Simulation summary

Cd2STe (space group R-3m); r²SCAN; density of states within about 0.2 eV of the Fermi level: 0.198 states/eV per atom; mean Fermi velocity: 4.472 10⁵ m/s
NaBaNiGa (space group Cmcm), wavelength: 633, thickness: 10; r²SCAN; least plasma energy over polarisations: 1.51 eV; ratio of the second-greatest to the greatest of the three principal plasma energies: 0.98; reflectance at 633 nm: 53 %; plasmonic quality −ε1/ε2 at 633 nm: 0.55; lightness L*: 75; redness a*: 0.00
CaIn2O4 (space group Cm); HSE06; energy of formation: -1.94 eV/atom
LiPdCuH$_2$ (space group P3m1, No. 156); r²SCAN; net moment: 0.00 μB/atom
Sm$_2$O$_2$S (space group P-3m1, No. 164); HSE06 (remark: 4f levels left out); calculated band gap: 3.96 eV
TiN (space group P6$_3$/mmc, No. 194); PBEsol; calculated band gap: 0.00 eV; vs experimental value: TiN (rock-salt (B1), Fm-3m): band gap = 0 eV (a metal, no gap)
RbNa$_2$Nb$_3$O$_9$ (space group P3c1, No. 158); DD-r2SCANH with spin-orbit coupling; excess of the least direct gap over the band gap by DD-r2SCANH: 0.00 eV
K$_2$NaLiTa$_4$O$_{12}$ (space group Amm2, No. 38); PBEsol; volume: 12.5 Å³/atom
VTaNb$_2$C$_4$ (space group I-4m2, No. 119), lattice fixed to that of HfTaNb$_2$C$_4$; RPBE; calculated band gap: 0.00 eV
Na$_2$Ag$_2$SiS$_4$ (space group Fddd, No. 70); r2SCAN+rVV10; density: 3.57 g/cm³; energy above competing phases: 34 meV/atom; cohesive energy: 3.66 eV/atom
YInSn$_2$ (space group P4/mmm, No. 123); r²SCAN; calculated band gap: 0.00 eV
Ba$_3$TiO$_4$(O$_2$) (space group P4/mmm, No. 123); HSE06; calculated least direct gap: 3.24 eV